Task: estimate the HSE06 with spin–orbit coupling result for In0.3125Al0.4375Ga0.25N/GaN on GaN(0001).
Answer: calculated E_g(In0.3125Al0.4375Ga0.25N) 2.752 eV and calculated E_g(GaN) 3.223 eV

Q: What does r²SCAN+rVV10 give for BiCdSb (P1)?
A: The density of states at the Fermi level with spin-orbit coupling is 0.43 per eV per atom.

Task: estimate the r2SCAN meta-GGA result for AgCaO2 (Cmmm).
Answer: Ag 4d orbital occupancy per atom 9.5, centre of gravity of the occupied Ag 4d states with respect to the Fermi energy -3.80 eV, O 2p orbital occupancy per atom 5.2 and centre of gravity of the occupied O 2p states with respect to the Fermi energy -2.95 eV

Task: estimate the r²SCAN+U result for CoYTeO6 (P-31c).
Answer: high-frequency relative permittivity 4.29, vibrational part of the static dielectric constant 7.60, refractive index 2.07, double refraction 0.202, reflectivity below the band gap 0.121 and electronic part of the polarisability (α_el) 13.3 Å³ per formula unit